Computed values

At the r²SCAN level, the G-phase Ta₆Ni₁₆Ge₇ (331) surface (spin polarization neglected) shows a specific surface energy of 2.2 J m-2.

At the r²SCAN level, the Co₃Ni₃C (0001) surface [P-31m, no. 162] shows a specific surface energy of 1.7 J m-2.

According to r²SCAN, the (101) surface of TaW4 [C2/m] has a specific surface energy of 3.7 J m-2.

At the r²SCAN level, the betaII-lithium orthovanadate (120) surface shows a specific surface energy of 0.6 J m-2.

According to r²SCAN+U+rVV10, the (21-30) face of RhBr₃ (rhodium(III) bromide) [P6₃/mcm, no. 193] has a specific surface energy of 0.1 J m-2.

At the MACE-MPA-0 (machine-learned potential) level, the (110) face of Mn₂As₂O₇ (manganese pyroarsenate) [C2/m, no. 12] (film thickness 10.4 Å) (remark: not the ground state) shows a specific surface energy of 0.4 J m-2.

According to r²SCAN, the PbGe₅₁ (21-31) surface [R3, no. 146] (remark: may be polar) has a specific surface energy of 1.1 J m-2.

According to PBEsol, the Pt₂NiCuAl₆ (11-20) surface [P3m1, no. 156] (film thickness 8.3 Å) has a specific surface energy of 1.6 J m-2.

At the r²SCAN level, the Y₂AgTe (010) surface [Cmcm, no. 63] shows a specific surface energy of 0.3 J m-2.

According to r²SCAN+rVV10, the ThBi₂ (110) surface [P4/nmm, no. 129] has a specific surface energy of 0.9 J m-2.

At the r²SCAN level, the KTb₂CuSe₄ (131) surface [Cmcm, no. 63] shows a specific surface energy of 0.5 J m-2.

At the r²SCAN level, the Ca₂HfRuO₆ (20-1) surface [Cc, no. 9] shows a specific surface energy of 1.4 J m-2.

According to r²SCAN, the TiMo₂B₂ (110) surface [P4/mbm, no. 127] has a specific surface energy of 3.4 J m-2.

According to r²SCAN, the NaRuPb₂O₆ (001) surface [P2₁/c, no. 14] (film thickness 16.1 Å) has a specific surface energy of 0.7 J m-2.

According to r²SCAN+D3(BJ), the Sr₄CaO₅ (001) surface [I4/m, no. 87] (film thickness 5.1 Å) has a specific surface energy of 0.8 J m-2.

At the r²SCAN+rVV10 level, the CuHg₂AlTe₄ (100) surface [Pmn2₁, no. 31] shows a specific surface energy of 0.3 J m-2.